Formula & Space group & Case & Theory & Longest distance from Bi to its first shell of neighbours [Å] & Mean transverse strain [%] \\
\hline
Sc4BiSe3 & Pmmm & +2.4% uniaxial strain along [010] & r2SCAN & 2.923 & -0.301 \\